With RPBE, we obtain for Ag4 Cd3 Sn1 (#51) (compare: mixture) a DFT-RPBE band gap energy E$_g$ of 0.00 eV.